- Er3Ni13B2 (space group P6/mmm): r2SCAN meta-GGA E above hull 3 meV/atom, density of states at the Fermi energy 0.50 per eV per atom, unrenormalised electronic heat capacity coefficient 21.2 mJ/(mol K²), crystal density 9.64 g/cm³, μ_net without 4f moments 0.00 μB per formula unit
- Pt6Zn8Al (space group R-3): r2SCAN meta-GGA E above hull 92 meV/atom, cohesion energy 3.83 eV per atom, density of states at the Fermi energy 0.36 per eV per atom, unrenormalised electronic heat capacity coefficient 12.6 mJ/(mol K²), crystal density 11.89 g/cm³, spin-orbit-corrected formation energy per atom -0.511 eV per atom
- Sc6Co5Zn (space group Immm): r2SCAN meta-GGA E above hull 17 meV/atom, cohesion energy 4.41 eV per atom, density of states at the Fermi energy 0.46 per eV per atom, unrenormalised electronic heat capacity coefficient 13.0 mJ/(mol K²), crystal density 5.38 g/cm³
- ordered Ni3Sn0.25Ge0.75 (space group P4/mmm): r2SCAN meta-GGA E above hull 8 meV/atom, cohesion energy 4.63 eV per atom, density of states at the Fermi energy 0.44 per eV per atom, unrenormalised electronic heat capacity coefficient 4.16 mJ/(mol K²), crystal density 9.47 g/cm³, spin-orbit-corrected formation energy per atom -0.209 eV per atom
- Pt5AgP2 (space group Immm): r2SCAN meta-GGA E above hull 86 meV/atom, cohesion energy 5.06 eV per atom, density of states at the Fermi energy 0.46 per eV per atom, unrenormalised electronic heat capacity coefficient 8.64 mJ/(mol K²), crystal density 14.96 g/cm³, spin-orbit-corrected formation energy per atom -0.268 eV per atom
- Ba5Ga3Al2Sn (space group P-6m2): r2SCAN meta-GGA E above hull 27 meV/atom, cohesion energy 3.19 eV per atom, density of states at the Fermi energy 0.41 per eV per atom, unrenormalised electronic heat capacity coefficient 10.8 mJ/(mol K²), crystal density 4.94 g/cm³, spin-orbit-corrected formation energy per atom -0.536 eV per atom
- Ni3AlB (space group P6_3/mmc): r2SCAN meta-GGA E above hull 101 meV/atom, cohesion energy 5.10 eV per atom, density of states at the Fermi energy 0.53 per eV per atom, unrenormalised electronic heat capacity coefficient 6.25 mJ/(mol K²), crystal density 6.91 g/cm³
- Sr8In2Ge (space group C2/m): r2SCAN meta-GGA E above hull 38 meV/atom, cohesion energy 2.48 eV per atom, density of states at the Fermi energy 0.35 per eV per atom, unrenormalised electronic heat capacity coefficient 9.0 mJ/(mol K²), crystal density 3.81 g/cm³
- Ba8AgZn2 (space group C2/m): r2SCAN meta-GGA E above hull 50 meV/atom, cohesion energy 2.09 eV per atom, density of states at the Fermi energy 1.04 per eV per atom, unrenormalised electronic heat capacity coefficient 26.8 mJ/(mol K²), crystal density 4.49 g/cm³
- MnOF (space group Pm): r2SCAN+U E above hull 33 meV/atom, density of states at the Fermi energy 0.04 per eV per atom, unrenormalised electronic heat capacity coefficient 0.30 mJ/(mol K²), crystal density 4.47 g/cm³
- Mo2Mn4Ga3C3 (space group C2/c): r2SCAN meta-GGA E above hull 45 meV/atom, cohesion energy 4.77 eV per atom, density of states at the Fermi energy 0.37 per eV per atom, unrenormalised electronic heat capacity coefficient 10.4 mJ/(mol K²), crystal density 7.38 g/cm³
- Pd15AgSn4 (space group P4/mmm): r2SCAN meta-GGA E above hull 19 meV/atom, cohesion energy 4.27 eV per atom, density of states at the Fermi energy 0.59 per eV per atom, unrenormalised electronic heat capacity coefficient 27.8 mJ/(mol K²), crystal density 11.37 g/cm³, spin-orbit-corrected formation energy per atom -0.390 eV per atom
- Sr3NiIn3 (space group C2/m): r2SCAN meta-GGA E above hull 64 meV/atom, cohesion energy 2.88 eV per atom, density of states at the Fermi energy 0.58 per eV per atom, unrenormalised electronic heat capacity coefficient 9.52 mJ/(mol K²), crystal density 5.17 g/cm³
- AuTaTe5 (space group Cmcm): r2SCAN+rVV10 E above hull 0.0 meV/atom, cohesion energy 3.76 eV per atom, density of states at the Fermi energy 0.29 per eV per atom, unrenormalised electronic heat capacity coefficient 4.83 mJ/(mol K²), crystal density 8.16 g/cm³, spin-orbit-corrected formation energy per atom -0.237 eV per atom
- V2Pd8Sn (space group C2/m): r2SCAN meta-GGA E above hull 41 meV/atom, cohesion energy 4.45 eV per atom, density of states at the Fermi energy 0.74 per eV per atom, unrenormalised electronic heat capacity coefficient 19.2 mJ/(mol K²), crystal density 10.67 g/cm³, spin-orbit-corrected formation energy per atom -0.324 eV per atom
- Sr2MgRuO6 (space group C2/m): r2SCAN meta-GGA E above hull 0.0 meV/atom, cohesion energy 5.24 eV per atom, density of states at the Fermi energy 0.37 per eV per atom, unrenormalised electronic heat capacity coefficient 8.7 mJ/(mol K²), crystal density 5.44 g/cm³
- Ag3MnSc3Se8 (space group R-3m): r2SCAN meta-GGA E above hull 59 meV/atom, cohesion energy 4.04 eV per atom, density of states at the Fermi energy 0.07 per eV per atom, unrenormalised electronic heat capacity coefficient 2.4 mJ/(mol K²), crystal density 5.54 g/cm³
- Ca3ScAg4 (space group P4/mmm): r2SCAN meta-GGA E above hull 33 meV/atom, cohesion energy 2.98 eV per atom, density of states at the Fermi energy 0.85 per eV per atom, unrenormalised electronic heat capacity coefficient 16.08 mJ/(mol K²), crystal density 5.25 g/cm³
- Sn2TaS2 (space group P6_3/mmc): r2SCAN+rVV10 E above hull 114 meV/atom, cohesion energy 4.95 eV per atom, density of states at the Fermi energy 0.36 per eV per atom, unrenormalised electronic heat capacity coefficient 4.25 mJ/(mol K²), crystal density 7.11 g/cm³, spin-orbit-corrected formation energy per atom -0.661 eV per atom
- Mg15Sn (space group P-6m2): r2SCAN meta-GGA E above hull 29 meV/atom, cohesion energy 1.83 eV per atom, density of states at the Fermi energy 0.40 per eV per atom, unrenormalised electronic heat capacity coefficient 15.2 mJ/(mol K²), crystal density 2.22 g/cm³, spin-orbit-corrected formation energy per atom -0.020 eV per atom
- SrAg2IrCl8 (space group P2/m): r2SCAN+rVV10 E above hull 41 meV/atom, cohesion energy 3.42 eV per atom, density of states at the Fermi energy 0.35 per eV per atom, unrenormalised electronic heat capacity coefficient 10.1 mJ/(mol K²), crystal density 4.49 g/cm³, spin-orbit-corrected formation energy per atom -1.227 eV per atom
- Ir2Al5 (space group P63/mmc): r2SCAN meta-GGA E above hull 0.0 meV/atom, cohesion energy 5.42 eV per atom, density of states at the Fermi energy 0.08 per eV per atom, unrenormalised electronic heat capacity coefficient 1.40 mJ/(mol K²), crystal density 7.99 g/cm³, spin-orbit-corrected formation energy per atom -0.802 eV per atom
- CaNiSb (space group I4_1md): r2SCAN meta-GGA E above hull 46 meV/atom, cohesion energy 3.80 eV per atom, density of states at the Fermi energy 0.47 per eV per atom, unrenormalised electronic heat capacity coefficient 3.30 mJ/(mol K²), crystal density 5.39 g/cm³, spin-orbit-corrected formation energy per atom -0.701 eV per atom
- YRh3Si7 (space group R-3c): r2SCAN meta-GGA E above hull 5 meV/atom, cohesion energy 5.53 eV per atom, density of states at the Fermi energy 0.12 per eV per atom, unrenormalised electronic heat capacity coefficient 3.1 mJ/(mol K²), crystal density 5.97 g/cm³
- AcScMgGe2 (space group I-4m2): r2SCAN meta-GGA E above hull 13 meV/atom, cohesion energy 4.18 eV per atom, density of states at the Fermi energy 0.23 per eV per atom, unrenormalised electronic heat capacity coefficient 2.75 mJ/(mol K²), crystal density 6.08 g/cm³, spin-orbit-corrected formation energy per atom -0.773 eV per atom
- Mg2Ag6In (space group P4_2/mnm): r2SCAN meta-GGA E above hull 8 meV/atom, cohesion energy 2.68 eV per atom, density of states at the Fermi energy 0.28 per eV per atom, unrenormalised electronic heat capacity coefficient 6.03 mJ/(mol K²), crystal density 8.30 g/cm³
- Fe2Pd9Te (space group P4/mmm): r2SCAN meta-GGA E above hull 47 meV/atom, cohesion energy 4.20 eV per atom, density of states at the Fermi energy 0.70 per eV per atom, unrenormalised electronic heat capacity coefficient 19.7 mJ/(mol K²), crystal density 10.9 g/cm³, spin-orbit-corrected formation energy per atom -0.153 eV per atom
- CrZnAl2 (space group I4/mmm): r2SCAN meta-GGA E above hull 64 meV/atom, cohesion energy 3.13 eV per atom, density of states at the Fermi energy 0.38 per eV per atom, unrenormalised electronic heat capacity coefficient 3.60 mJ/(mol K²), crystal density 4.87 g/cm³
- Ta5VRu6 (space group Immm): r2SCAN meta-GGA E above hull 28 meV/atom, cohesion energy 7.24 eV per atom, density of states at the Fermi energy 0.60 per eV per atom, unrenormalised electronic heat capacity coefficient 16.8 mJ/(mol K²), crystal density 13.97 g/cm³, spin-orbit-corrected formation energy per atom -0.398 eV per atom
- Y2Al3Si2 (space group C2/m): r2SCAN meta-GGA E above hull 0.0 meV/atom, cohesion energy 4.63 eV per atom, density of states at the Fermi energy 0.27 per eV per atom, unrenormalised electronic heat capacity coefficient 4.55 mJ/(mol K²), crystal density 3.92 g/cm³
- FePS (space group Pmn21): r2SCAN meta-GGA E above hull 20 meV/atom, cohesion energy 4.15 eV per atom, density of states at the Fermi energy 0.12 per eV per atom, unrenormalised electronic heat capacity coefficient 0.87 mJ/(mol K²), crystal density 4.90 g/cm³; vs expt.: FePS (arsenopyrite type, P21/c): density 4.84 g/cm³ (298 K, X-ray density)
- PrNi9Si2 (space group I4_1/amd): r2SCAN meta-GGA E above hull 0.0 meV/atom, density of states at the Fermi energy 0.58 per eV per atom, unrenormalised electronic heat capacity coefficient 16.4 mJ/(mol K²), crystal density 8.22 g/cm³